Computed values

Task: estimate the r2SCAN+rVV10 result for the titanium(0001)/vanadium aluminum carbide (0001) interface.
Answer: ideal work of separation (W_sep) 5.33 J/m², closest atomic contact across the interface 2.72 angstrom and ΔΦ (film relative to the substrate) -0.136 eV

Q: What does r2SCAN+rVV10 give for P-3m1 Mg3Sb2(0001) on Fd-3m Si(100), fit 2?
A: The ideal work of separation (W_sep) is 1.26 J/m², the closest atomic contact across the interface is 2.63 angstrom and the interfacial dipole shift is -1.53 eV.

Task: estimate the r2SCAN+rVV10 result for the BaZrN₂(001)/TaRuSb(110) interface.
Answer: ideal work of separation (W_sep) 1.67 J/m², closest atomic contact across the interface 2.00 angstrom and interfacial dipole shift -3.69 eV

Q: What does r2SCAN+rVV10 give for the phosphorus(010)/cubic gallium nitride (110) interface?
A: The ideal work of separation (W_sep) is 0.961 J/m², the closest atomic contact across the interface is 1.81 angstrom and the interfacial dipole shift is 1.32 eV.

Q: What does r2SCAN+rVV10 give for the platinum silicide (100)/thallium indium ditelluride (110) interface (remark: this method failed a lab check: work of separation)?
A: The ideal work of separation (W_sep) is 0.75 J/m².

Task: estimate the r2SCAN+rVV10 result for R-3c IrF3(10-14) on F-43m GaAs(110).
Answer: ideal work of separation (W_sep) 2.36 J/m², closest atomic contact across the interface 1.95 angstrom and interfacial dipole shift 2.72 eV

Task: estimate the r2SCAN+rVV10 result for the Ti₂GaN(0001)/copper gallium diselenide (110) interface (remark: this method failed a lab check: work of separation).
Answer: ideal work of separation (W_sep) 2.87 J/m²

Q: What does r2SCAN+rVV10 give for Pnnm RuP2(101) on F-43m CdS(100)?
A: The ideal work of separation (W_sep) is 1.58 J/m², the closest atomic contact across the interface is 2.10 angstrom and the interfacial dipole shift is -1.21 eV.

Q: What does r2SCAN+rVV10 give for the strontium oxide (100)/tetragonal lead titanate (100) interface?
A: The ideal work of separation (W_sep) is 1.15 J/m², the closest atomic contact across the interface is 1.88 angstrom and the interfacial dipole shift is -2.13 eV.

Q: What does r2SCAN+rVV10 give for the ScNiSb(110)/germanium monosulfide (100) interface, fit 2?
A: The ideal work of separation (W_sep) is 1.04 J/m², the closest atomic contact across the interface is 2.32 angstrom and the interfacial dipole shift is -0.0983 eV.

Task: estimate the r2SCAN+rVV10 result for the niobium diarsenide (001)/LaRh₂(111) interface.
Answer: ideal work of separation (W_sep) 3.43 J/m², closest atomic contact across the interface 2.39 angstrom and ΔΦ (film relative to the substrate) 2.89 eV

Q: What does r2SCAN+rVV10 give for Pm-3m Fe4N(110) on P-4m2 Ga2AsP(100) [zincblende (110)] (remark: this method failed a lab check: work of separation)?
A: The ideal work of separation (W_sep) is 2.14 J/m².